DFT results

FeSrP2O7 [P21/c] | PBEsol+DMFT at 600 K with no U on the anions | optical absorption edge of the insulator at α = 5 μm⁻¹ from dynamical mean-field theory 6.2 eV | optical absorption coefficient α at λ = 633 nm (DMFT) 0.0 per μm | reflectivity at 633 nm (DMFT) 7 % | theoretical paramagnetic bandgap E_g in the dynamical mean-field theory optics calculation 3.2 eV | DMFT-calculated solar absorptivity at a film thickness of 200 nm 0.0 %
CdFe2As2O10H2 [P21/c] | PBEsol+DMFT at 600 K with no U on the anions | optical absorption edge of the insulator at α = 5 μm⁻¹ from dynamical mean-field theory 3.7 eV | optical absorption coefficient α at λ = 633 nm (DMFT) 0.0 per μm | reflectivity at 633 nm (DMFT) 10 % | theoretical paramagnetic bandgap E_g in the dynamical mean-field theory optics calculation 2.2 eV | solar absorptance α_s of the 200 nm insulating film (DMFT) 3 %